DFT results

Within HSE, Ca2CoGe2O7 (P-421m) is found to have a calculated direct band gap of 3.45 eV, a volumetric mass density of 3.97 g/cm3 and an energy relative to competing phases of 41 meV atom⁻¹.

Within HSE, C26H24CoN10O4S4 (P-1) is found to have a calculated direct band gap of 2.19 eV.

Within r²SCAN, Cd5OS4 (I-4m2) is found to have a calculated direct band gap of 1.17 eV.

Within HSE, I4La (P-1) is found to have a calculated direct band gap of 2.20 eV.